First-principles data

formula; symmetry; system; functional; remark; result
monoclinic Pb4VSb3O13; Cm; -; r2SCAN+U; -; "number of electrons in occupied 5s states per Sb atom 0.7; Sb 5s-band center vs. VBM (occupied states) -10.03 eV; number of electrons in occupied 5p states per Sb atom 1.1; Sb 5p-band center vs. VBM (occupied states) -6.71 eV; number of electrons in occupied 2p states per O atom 5.0; O 2p-band center vs. VBM (occupied states) -4.34 eV"
MnNi6Ge; P4/mmm; (100) surface, ending in half a plane of NiGe over 2 Ni; DFT (r2SCAN); -; surface energy 2.09 J/m2
Sc5S2; C2/c; -; DFT (r2SCAN); -; Fermi-level density of states 0.83 per eV per atom
tetragonal RhPdZnSn intermetallic; I-4m2; -; DFT (r2SCAN); -; "ε′(633 nm) -0.62; imaginary permittivity ε″ at 633 nm 9.6"
orthorhombic barium titanium oxide (BaTi2O5); Pnma; La_{Ba}; r2SCAN with HSE06 band edges; further charges may be stable; "ε(+1/0) − E_v 4.00 eV; E_c − ε(+1/0) 0.54 eV"
orthorhombic potassium yttrium mercury selenide (KYHgSe3); Cmcm; -; r2SCAN+rVV10; -; "principal component of the electric field gradient at the potassium site 0.118 ×10²¹ V/m²; η_Q(K) 0.85; K quadrupolar coupling constant C_Q (absolute value) 0.171 MHz; highest K NQR frequency 0.095 MHz; principal component of the electric field gradient at the yttrium site 4.73 ×10²¹ V/m²; η_Q(Y) 0.08"
tetragonal Pd5Au intermetallic; P4/mmm; -; EAM (force field); -; atomic volume 15.1 Å3/atom
pectolite (NaCa2Si3O8(OH)); -; V_{Na}; r2SCAN with HSE06 band edges; further charges may be stable; "ε(0/-1) − E_v 1.91 eV; E_c − ε(0/-1) 4.85 eV"
orthorhombic V3Mn4Ga intermetallic; Pmmm; -; DFT (r2SCAN); -; "NN V–Mn separation 2.56 angstrom; NN Mn–Ga separation 2.60 angstrom"
GaF3; R-3c; Si on Ga's site; r2SCAN with HSE06 band edges; further charges may be stable; "ε(+1/0) − E_v 7.02 eV; E_c − ε(+1/0) 0.73 eV"
tetragonal Tl3Cu2Br2Cl5; I4/mmm; -; r2SCAN+rVV10; -; "NN Cu–Cl separation 2.38 angstrom; NN Cu–Br separation 2.51 angstrom; NN Tl–Cl separation 3.25 angstrom"
rhombohedral Hf2SbSe2; R-3m; -; r2SCAN+rVV10; -; "interband ε_2 at 0.5 eV 8.9; interband ε_2 at 0.75 eV 23; interband ε_2 at 1 eV 16; interband ε_2 at 1.25 eV 10; interband ε_2 at 1.5 eV 9.1; interband ε_2 at 2 eV 7.4"